Within r2SCAN meta-GGA, SrAl<sub>3</sub>Ge<sub>3</sub> (space group #148) is found to have an average Bader charge of Sr of 1.41 e, an average Bader charge of Al of 1.69 e and an average Bader charge of Ge of -2.16 e. Within r2SCAN meta-GGA, LaZn<sub>2</sub>In<sub>2</sub> (space group #139) is found to have an average Bader charge of La of 1.45 e, an average Bader charge of Zn of -0.44 e and an average Bader charge of In of -0.29 e. Within r2SCAN meta-GGA, Mn3Pt7 (space group C2/m) is found to have an average Bader charge of Mn of 1.07 e and an average Bader charge of Pt of -0.46 e. Within r²SCAN+rVV10, La<sub>4</sub>CuTe<sub>3</sub> (space group #65) is found to have an average Bader charge of La of 1.47 e, an average Bader charge of Cu of -1.63 e and an average Bader charge of Te of -1.41 e. Within r2SCAN meta-GGA, Ir (space group #166) is found to have an average Bader charge of Ir of 0.00 e. Y<sub>3</sub>Pt<sub>2</sub>Zn<sub>4</sub> (space group #12) was studied in r2SCAN meta-GGA, where its average Bader charge of Y equals 1.73 e, its average Bader charge of Pt equals -1.82 e and its average Bader charge of Zn equals -0.39 e. KLi<sub>2</sub>Bi<sub>3</sub>S<sub>6</sub> (space group #12) was studied in r2SCAN meta-GGA, where its average Bader charge of K equals 0.79 e, its average Bader charge of Li equals 0.91 e, its average Bader charge of Bi equals 1.35 e and its average Bader charge of S equals -1.11 e. Within r²SCAN+U, BaMnF<sub>5</sub> (space group #15) is found to have an average Bader charge of Ba of 1.76 e, an average Bader charge of Mn of 2.01 e and an average Bader charge of F of -0.75 e. Within r2SCAN meta-GGA, RhIrPt2 (space group Pmm2) is found to have an average Bader charge of Rh of 0.20 e, an average Bader charge of Ir of 0.05 e and an average Bader charge of Pt of -0.13 e. Within r²SCAN+rVV10, C<sub>3</sub>H<sub>9</sub>N<sub>9</sub>O<sub>2</sub> (space group #4) is found to have an average Bader charge of C of 1.21 e, an average Bader charge of H of 0.37 e, an average Bader charge of O of -0.60 e and an average Bader charge of N of -0.64 e. SnS (space group P3m1) was studied in r²SCAN+rVV10, where its average Bader charge of Sn equals 0.95 e and its average Bader charge of S equals -0.95 e. Within r2SCAN meta-GGA, Pd<sub>3</sub>Bi<sub>2</sub>S<sub>2</sub> (space group #12) is found to have an average Bader charge of Pd of -0.09 e, an average Bader charge of Bi of 0.67 e and an average Bader charge of S of -0.54 e. CsHg<sub>2</sub>MnCl<sub>8</sub> (space group #2) was studied in r²SCAN+U+rVV10, where its average Bader charge of Cs equals 0.89 e, its average Bader charge of Hg equals 0.90 e, its average Bader charge of Mn equals 1.60 e and its average Bader charge of Cl equals -0.53 e. Within r2SCAN meta-GGA, La<sub>2</sub>MgAu<sub>3</sub>Sn<sub>4</sub> (space group #115) is found to have an average Bader charge of La of 1.58 e, an average Bader charge of Mg of 1.54 e, an average Bader charge of Au of -1.20 e and an average Bader charge of Sn of -0.28 e. Within r2SCAN meta-GGA, BaGaAlO<sub>4</sub> (space group #5) is found to have an average Bader charge of Ba of 1.64 e, an average Bader charge of Ga of 1.91 e, an average Bader charge of Al of 2.56 e and an average Bader charge of O of -1.53 e. Within r2SCAN meta-GGA, Mg<sub>2</sub>ZrFe<sub>9</sub> (space group #166) is found to have an average Bader charge of Mg of 1.56 e, an average Bader charge of Zr of 1.59 e and an average Bader charge of Fe of -0.52 e. Rb<sub>2</sub>VO<sub>2</sub>F<sub>3</sub> (space group #62) was studied in r2SCAN meta-GGA, where its average Bader charge of Rb equals 0.91 e, its average Bader charge of V equals 2.34 e, its average Bader charge of O equals -0.92 e and its average Bader charge of F equals -0.77 e. Within r2SCAN meta-GGA, Ba2Cu3As4 (space group Ibam) is found to have an average Bader charge of Ba of 1.33 e, an average Bader charge of Cu of 0.13 e and an average Bader charge of As of -0.76 e. Within r²SCAN+rVV10, La<sub>2</sub>SbSe<sub>5</sub> (space group #55) is found to have an average Bader charge of La of 1.84 e, an average Bader charge of Sb of 1.11 e and an average Bader charge of Se of -0.96 e. Within r²SCAN+rVV10, Nb<sub>2</sub>SiTe<sub>4</sub> (space group #10) is found to have an average Bader charge of Nb of 1.11 e, an average Bader charge of Si of -0.14 e and an average Bader charge of Te of -0.52 e. Within r2SCAN meta-GGA, LaRuIn (space group #62) is found to have an average Bader charge of La of 1.26 e, an average Bader charge of Ru of -1.21 e and an average Bader charge of In of -0.05 e.